Compound & Space group & Method & Average volume per atom [Å³ per atom] \\
\hline
Fe5Co4 & I4/mmm, no. 139 & r²SCAN & 11 \\
CsZnInBr5Cl & P1, no. 1 & r²SCAN & 36 \\